DFT results

* Cu3Ni3Sn2 (Pm): DFT (r2SCAN) unit cell volume 105.6 Å³, number of atoms in the cell 8
* WTiO4 (Pmmm): DFT (PBEsol) unit cell volume (12 atoms) 129.5 Å³
* orthorhombic PtRu₁₁ (Pmm2, No. 25): GFN1-xTB (tight binding) unit cell volume (Z = 1) 172.9 Å³
* MgZn2-type Ru₂Y: SevenNet-0 (machine-learned potential) unit cell volume 216.1 Å³, number of atoms in the cell 12
* tetragonal Cr₂O₆Te (P4₂/mnm, No. 136): r2SCAN+U unit cell volume (18 atoms) 187.7 Å³
* TiNiSi-type CoGeMn: DFT (PBEsol) unit cell volume 148.3 Å³, number of atoms in the cell 12
* tetragonal AgIn₂S₂Sb (I-4m2, No. 119): PET-MAD-S 1.6 (machine-learned potential) unit cell volume (12 atoms) 334.0 Å³
* tetragonal CoMn₃ (P4/mmm, No. 123): SevenNet-l3i5 (machine-learned potential) (remark: doubtful: it relaxed to a cell whose proportions differ from the given one's by over 8%) unit cell volume (4 atoms) 43.40 Å³, volume per atom 10.85 Å³
* tetragonal PbS (I4/mmm, No. 139): DFT (PBEsol) unit cell volume 102.5 Å³, number of atoms in the cell 4, volume per atom 25.62 Å³
* Zr2AsTe (P63/mmc): DFT (r2SCAN) unit cell volume (Z = 2) 181.8 Å³
* tetragonal LaLuN₂ (P4/mmm, No. 123): r2SCAN-L unit cell volume (Z = 1) 64.55 Å³
* monoclinic S₂SeSn₂Te (Cm, No. 8): PBE+D3(BJ) unit cell volume 304.3 Å³, number of formula units Z 2
* monoclinic F₆Na₃Sc (P2₁/c, No. 14): DFT (PBEsol) unit cell volume 262.1 Å³, number of atoms in the cell 20
* Cu3Au-type Pt₃Zn: DFT (LDA) unit cell volume (4 atoms) 57.29 Å³
* triclinic C₁₀H₁₄CuN₂O₇S₂ (P-1, No. 2): r2SCAN+rVV10 unit cell volume 682.6 Å³, number of atoms in the cell 72, volume per atom 9.480 Å³
* trigonal Ga₃Pt₂ (P-3m1, No. 164): DFT (PBE) unit cell volume (5 atoms) 85.06 Å³, volume per atom 17.01 Å³
* rhombohedral Ir₃PtRh₄ (R-3m, No. 166): DFT (PBEsol) unit cell volume (hexagonal axes) 333.3 Å³, number of atoms in the cell 24, volume per atom 13.89 Å³
* ZrV2SeS5 (Cm): rev-vdW-DF2 unit cell volume (18 atoms) 346.4 Å³
* MnAl2TiO6 (R3): r2SCAN+rVV10 (remark: not the ground state) unit cell volume (hexagonal axes) 282.8 Å³, number of formula units Z 3
* monoclinic AlLaNbO₈Ta (P2, No. 3): DFT (PBEsol) unit cell volume (12 atoms) 144.0 Å³
* rhombohedral CuMg₂NiSbSn (R3m, No. 160): r2SCAN+rVV10 unit cell volume (hexagonal axes, Z = 3) 338.0 Å³
* cubic AlGeSc₃ (Pm-3m, No. 221): PET-OMat-S (machine-learned potential) unit cell volume (5 atoms) 127.0 Å³, volume per atom 25.39 Å³
* AlB2-type B₂Nb: DFT (PBE) unit cell volume 27.84 Å³, number of atoms in the cell 3, volume per atom 9.280 Å³
* Cr2Ir (Fd-3m): DFT (r2SCAN) unit cell volume 291.6 Å³, number of formula units Z 8
* Cs2NpBr4F2 (C2/m): r2SCAN+rVV10 unit cell volume (Z = 2) 581.2 Å³, volume per atom 32.29 Å³
* monoclinic HfO₄Zr (P2₁, No. 4): DFT (r2SCAN) unit cell volume 139.2 Å³, number of formula units Z 2
* Rb2NaAuO (P4/mmm): hybrid DFT (HSE06) unit cell volume (5 atoms) 146.9 Å³, volume per atom 29.39 Å³
* trigonal CaO₆P₂Ti (P-3m1, No. 164): r2SCAN+U unit cell volume 145.5 Å³, number of formula units Z 1
* beta-Li₃O₄P: DFT (r2SCAN) unit cell volume 153.3 Å³, number of formula units Z 2
* monoclinic AuBa₈Bi₈Cl₃₉ (P2, No. 3): HSEsol unit cell volume (56 atoms) 1978 Å³, volume per atom 35.32 Å³
* Rh5In7 (I4mm): DFT (r2SCAN) unit cell volume 472.3 Å³, number of atoms in the cell 24
* tetragonal Pd₂TaZn (P4/mmm, No. 123): PET-OMat-S (machine-learned potential) unit cell volume 61.56 Å³, number of formula units Z 1, volume per atom 15.39 Å³